Computed values

## MoO₃ (space group #63), valence-band holes
HSE06+SOC results
S at carrier concentration 1e+18 cm⁻³ and T = 300 K: 673 μV/K
S at carrier concentration 1e+19 cm⁻³ and T = 300 K: 475 μV/K
S at carrier concentration 1e+20 cm⁻³ and T = 300 K: 276 μV/K
S at carrier concentration 1e+21 cm⁻³ and T = 300 K: 87 μV/K

## ThMn2GaSi (space group I4mm)
r²SCAN results
total magnetic moment per atom: 0.00 μ_B/atom

## Zn₂AgCu₃Y (space group #42)
AM05 results
remark: doubtful: it includes the strain energy of another functional's geometry
E_f: -0.19 eV/atom

## Sn₂SrBa₂O₇ (space group #139)
r²SCAN results
stiffness matrix element C11: 241 GPa
stiffness matrix element C12: 69.7 GPa
stiffness matrix element C13: 75.0 GPa
stiffness matrix element C33: 224 GPa
stiffness matrix element C44: 55.3 GPa
stiffness matrix element C66: 79.4 GPa

## Sr₂NF (space group #227), O substituting for F
r²SCAN with HSE06 band edges results
remark: further charges may be stable
spectral width of the emission at T = 300 K (e⁻ capture, initial q = 0): 0.45 eV

## IrRhW (space group #11)
r²SCAN results
elastic shear modulus: 177 GPa
Young's modulus of elasticity: 452 GPa
transverse contraction ratio: 0.28
density ρ: 18.3 g/cm3
bulk modulus: 340 GPa
universal anisotropy index (5G_V/G_R + K_V/K_R − 6): 0.09

## CsN₃ (space group #166)
PBEsol results
static dielectric constant: 5.1

## Ag₂PtBa₂ (space group #12)
r²SCAN results
plasma energy: 2.79 eV
v_F,rms: 4.57 ×10⁵ m/s
ρ_0 × λ: 30.6 ×10⁻¹⁶ Ω m²
min. plasma freq.: 2.44 eV
maximum plasma energy ħω_p: 3.30 eV
ρλ along the most favorable axis: 22.0 ×10⁻¹⁶ Ω m²